{"compound": "monoclinic K₅O₃Rb", "space_group": "C2/m, #12", "method": "r2SCAN+SOC", "valence-band spin-splitting energy [meV]": 0.00, "linear-in-k valence-band spin-splitting parameter [eV Å]": 0.00, "spin-splitting energy ΔE (CB) [meV]": 0.00, "conduction-band spin-splitting constant α [eV Å]": 0.00}
{"compound": "CaCd2P2", "space_group": "P-3m1", "method": "r2SCAN+SOC", "valence-band spin-splitting energy [meV]": 0.00, "linear-in-k valence-band spin-splitting parameter [eV Å]": 0.00, "spin-splitting energy ΔE (CB) [meV]": 0.00, "conduction-band spin-splitting constant α [eV Å]": 0.00}
{"compound": "orthorhombic silver copper sulfide (AgCuS)", "space_group": "Cmcm, #63", "method": "r2SCAN+SOC", "valence-band spin-splitting energy [meV]": 0.00, "linear-in-k valence-band spin-splitting parameter [eV Å]": 0.00, "spin-splitting energy ΔE (CB) [meV]": 0.00, "conduction-band spin-splitting constant α [eV Å]": 0.00}
{"compound": "C4H10Al3FNO13P3", "space_group": "P-1", "method": "r2SCAN+SOC", "valence-band spin-splitting energy [meV]": 0.00, "linear-in-k valence-band spin-splitting parameter [eV Å]": 0.00, "spin-splitting energy ΔE (CB) [meV]": 0.00, "conduction-band spin-splitting constant α [eV Å]": 0.00}